First-principles data

We ran r2SCAN+U on CrTi2V3(PO4)6 (P1) and found that its electron DOS effective mass is 15 m₀, its effective density of states at the conduction band edge at room temperature is 1.4e+21 cm⁻³, its energy difference from the first conduction band to the next with the same spin is 0.04 eV, its energy offset to the CBM of the other spin channel is 0.08 eV, its mh* is 44 m₀ and its DOS effective mass m*_DOS (holes) is 12 m₀.
We ran HSE06 on Rb2PdAgF6 (Fm-3m) and found that its formation energy per atom is -1.92 eV atom⁻¹.
When Mg6Ca2Ge3 (P-62m, #189) is calculated with r2SCAN, the reflectance at 450 nm is 52 %, the reflectance at 550 nm is 51 %, the reflectance at 633 nm is 47 % and the reflectance at 650 nm is 46 %.
When SnNpNa2S4 (P2/m, #10) is calculated with r2SCAN, the electron effective mass along [010] is 2.8 m₀ and the electron effective mass along a direction 8° from [001] is 11 m₀.
When Nb2Ba5O10 (Cmc2_1, #36) is calculated with r2SCAN, the formation energy per atom is -3.09 eV atom⁻¹.
We ran PBEsol on Bi3Mg4Li4As (P-43m, #215) and found that its hole eff. mass (directional harmonic avg.) is 0.124 m₀, its Voigt–Reuss–Hill shear modulus is 25.63 GPa, its Young's modulus E in the Hill approximation is 62.55 GPa, its highest Γ-point phonon frequency of the simulation cell is 359.8 cm-1, its ΔE_mix vs. F-43m LiMgAs and F-43m LiMgBi is 19.42 meV/atom and its Poisson's ratio (Hill) is 0.220.
When Hf3O3N2 (Cm) is calculated with r2SCAN (remark: signs depend on the cell's orientation), the piezoelectric stress coefficient e11 is 0.03 C/m2, the piezoelectric stress coefficient e12 is 0.13 C/m2, the piezoelectric stress coefficient e13 is 0.19 C/m2, the piezoelectric stress coefficient e15 is 0.04 C/m2, the piezoelectric stress coefficient e24 is 0.13 C/m2 and the piezoelectric stress coefficient e26 is 0.07 C/m2.
When VRb3Cl6 (C2/c, #15) is calculated with r2SCAN+U+rVV10, the effective density of states in the valence band at room temperature is 6e+20 cm⁻³, the ΔE to next VB (same spin) is 0.00 eV and the E_VBM − E_VBM(opposite spin) is 0.84 eV.
When Pd2RhSb4 (C2/m, #12) is calculated with r2SCAN, the spectral width of the indefinite-permittivity range is 0.00 eV and the mean imaginary dielectric constant ε₂ due to interband transitions at wavelengths of 800 to 2500 nm is 42.
When the (10-14) surface of HgCdO2 (R-3m) (ending in O over HgCd, from the bulk band edges) is calculated with HSE06, the surface electron affinity is 5.39 eV.
We ran r2SCAN on AgRbSiH6 (P312, #149) and found that its lowest zone-center optical phonon frequency (negative if imaginary) is -74.16 cm-1.
We ran r2SCAN+rVV10 with HSE06 band edges on Se vacancy in RbAuSe (Cmcm) and found that its (-2/0) CTL above the VBM is 2.52 eV and its (-2/0) CTL below the CBM is 0.14 eV.